DFT results

crystal & symmetry & method & result \\
\hline
Th3Bi2As & C2/m & r2SCAN+rVV10 & volume of the unit cell 752.6 Å³; number of atoms in the cell 24 \\
Hf$_{4}$Ir$_{2}$Co & R$\bar{3}$m, No. 166 & PET-OMat-S (machine-learned potential) & unit cell volume (hexagonal axes) 396.0 Å³; number of atoms in the cell 21; volume per atom 18.86 Å³ \\
LaRu$_{2}$Si$_{2}$N & I4/mmm, No. 139 & LDA & unit cell volume (12 atoms) 185.8 Å³ \\
NbPt$_{2}$ & Immm, No. 71 & r²SCAN & cell volume (6 atoms) 94.92 Å³; volume per atom 15.82 Å³ \\
AgV$_{2}$Ga$_{4}$ & I4/mmm, No. 139 & HSE06 & unit cell volume (Z = 2) 218.7 Å³ \\
CrMo$_{3}$C$_{2}$N$_{2}$ & P$\bar{6}$m2, No. 187 & r²SCAN & conventional cell volume 77.98 Å³; number of formula units Z 1 \\
CsCu$_{3}$Au$_{6}$ & Cmmm, No. 65 & PBE & volume of the unit cell (20 atoms) 476.0 Å³ \\
CeIr$_{3}$B & Pm$\bar{3}$m, No. 221 & LDA & unit-cell volume (Z = 1) 73.55 Å³ \\
W$_{12}$FeAl & Cmmm, No. 65 & r²SCAN & cell volume V (Z = 2) 435.4 Å³ \\
AlB7P8 & Imm2 & PBE+D3(BJ) & conventional cell volume 522.7 Å³; number of formula units Z 2 \\
LiUO$_{3}$ & Cmcm, No. 63 & r²SCAN & cell volume (Z = 4) 236.2 Å³ \\
Na2BiPuS4 & P2/m & r²SCAN & cell volume V (Z = 1) 191.4 Å³ \\
orthorhombic NiGe & Pnma, No. 62 & PET-OMat-S (machine-learned potential) & conventional cell volume 109.1 Å³; number of atoms in the cell 8; volume per atom 13.64 Å³ \\
LiMgPdSn-type MnFeCoSi & - & r²SCAN & unit cell volume 172.0 Å³; number of atoms in the cell 16; volume per atom 10.75 Å³ \\
trigonal CsFeMo2O8 & P-3m1 & SCAN & cell volume 223.8 Å³; number of formula units Z 1; volume per atom 18.65 Å³ \\
TiVGaC & P6$_{3}$mc, No. 186 & r²SCAN & unit cell volume (8 atoms) 100.6 Å³; volume per atom 12.58 Å³ \\